{"formula": "TiMo3", "sg": "Fm-3m", "xc": "PET-OMat-S (machine-learned potential)", "unit cell volume (16 atoms) [Å³]": 251.3, "volume per atom [Å³]": 15.70}
{"formula": "BaNi2As4", "sg": "Immm, #71", "xc": "r2SCAN meta-GGA", "unit cell volume (Z = 2) [Å³]": 294.7}
{"formula": "LiMg4Pd4GeSb3", "sg": "R3m, #160", "xc": "r²SCAN+rVV10", "unit cell volume (hexagonal axes, Z = 3) [Å³]": 735.5}
{"formula": "disilver chromate", "sg": "Pnma, #62", "xc": "r2SCAN meta-GGA", "unit cell volume (28 atoms) [Å³]": 383.6, "volume per atom [Å³]": 13.70}
{"formula": "Hf5AlPb2", "sg": "I4/mcm, #140", "xc": "r2SCAN meta-GGA", "unit cell volume [Å³]": 688.6, "number of formula units Z": 4}
{"formula": "Mg3SnSi2O8", "sg": "C2/m, #12", "xc": "r2SCAN meta-GGA", "unit cell volume [Å³]": 335.8, "number of atoms in the cell": 28}
{"formula": "copper(I) orthovanadate", "sg": "P-3m1, #164", "xc": "rev-vdW-DF2", "unit cell volume [Å³]": 199.2, "number of atoms in the cell": 16}
{"formula": "SnCdSSe", "sg": "R3m, #160", "xc": "PET-OMat-S (machine-learned potential)", "unit cell volume (hexagonal axes, 12 atoms) [Å³]": 383.8}
{"formula": "Sc3Rh2In3", "sg": "P-62m, #189", "xc": "DFT (PBEsol)", "unit cell volume [Å³]": 153.6, "number of atoms in the cell": 8}
{"formula": "Ga4SeS3", "sg": "P3m1", "xc": "PET-MAD-S 1.6+D3(BJ) (machine-learned potential)", "unit cell volume [Å³]": 177.0, "number of formula units Z": 1}
{"formula": "pyrite-type SnO2", "sg": "Pa-3", "xc": "r2SCAN meta-GGA", "unit cell volume [Å³]": 132.7, "number of atoms in the cell": 12}
{"formula": "Cu2SiO3", "sg": "I4/mmm, #139", "xc": "r2SCAN meta-GGA", "unit cell volume (48 atoms) [Å³]": 769.4, "volume per atom [Å³]": 16.03}
{"formula": "SnZrO3", "sg": "P4mm, #99", "xc": "DFT (PBEsol)", "unit cell volume (Z = 1) [Å³]": 70.75}
{"formula": "Sc5Rh", "sg": "C2/m, #12", "xc": "r2SCAN meta-GGA", "unit cell volume [Å³]": 266.4, "number of atoms in the cell": 12}
{"formula": "indium mononitride", "xc": "r2SCAN meta-GGA", "unit cell volume (Z = 2) [Å³]": 62.56, "volume per atom [Å³]": 15.64}
{"formula": "ZrTiN2", "sg": "C2/m, #12", "xc": "MACE-MPA-0 (machine-learned potential)", "unit cell volume [Å³]": 264.4, "number of atoms in the cell": 24, "volume per atom [Å³]": 11.02}
{"formula": "Ta5TiN6", "sg": "Imm2, #44", "xc": "DFT (PBEsol)", "unit cell volume [Å³]": 266.0, "number of atoms in the cell": 24}
{"formula": "AuRhGeS4", "sg": "Imma, #74", "xc": "DFT (PBEsol)", "unit cell volume (Z = 4) [Å³]": 513.2, "volume per atom [Å³]": 18.33}
{"formula": "Cd3S2Se", "sg": "Fdd2, #43", "xc": "SevenNet-l3i5 (machine-learned potential)", "unit cell volume [Å³]": 2632, "number of formula units Z": 16}
{"formula": "Mg2SBr2", "sg": "P-3m1, #164", "xc": "r²SCAN+rVV10", "unit cell volume [Å³]": 113.4, "number of formula units Z": 1}
{"formula": "CuNi2F6", "sg": "P42/mnm, #136", "xc": "r²SCAN+U", "unit cell volume (18 atoms) [Å³]": 200.0}
{"formula": "Sr2HfTiO6", "sg": "P4/mmm", "xc": "DFT-LDA", "unit cell volume (10 atoms) [Å³]": 124.8, "volume per atom [Å³]": 12.48}
{"formula": "CdZn3Se4", "sg": "Pm, #6", "xc": "revPBE+D3", "unit cell volume [Å³]": 195.4, "number of atoms in the cell": 8, "volume per atom [Å³]": 24.43}
{"formula": "KRhSe2", "sg": "R-3m, #166", "xc": "r2SCAN meta-GGA", "unit cell volume (hexagonal axes, Z = 3) [Å³]": 274.2}